r2SCAN meta-GGA predicts that La2GaAl2 in C2/m has an elastic shear modulus of 29.9 GPa, a Young's modulus E of 74.6 GPa, a Poisson's ratio of 0.25, a ρ of 5.07 g cm⁻³, a K of 44.9 GPa and a universal anisotropy index (5G_V/G_R + K_V/K_R − 6) of 2.3.

r2SCAN meta-GGA predicts that RbYbHfF7 in Cmcm has a L* of 25, a color coordinate a* of -3, a color parameter b* of 1 and a C* value in CIELAB color space of 3.

r2SCAN+rVV10 gives AlVTe2O8 in P21/c an elastic stiffness constant C11 of 68.3 GPa, an elastic stiffness constant C12 of 26.2 GPa, an elastic stiffness constant C13 of 38.3 GPa, an elastic stiffness constant C22 of 141 GPa, an elastic stiffness constant C23 of 46.2 GPa and an elastic stiffness constant C33 of 117 GPa.

r2SCAN with hybrid band edges gives the GaN–Ga0.7Al0.3O0.91N0.39 interface (remark: a learned potential made the glass; this method failed a lab check: barrier for electrons) an electron barrier height of 0.719 eV.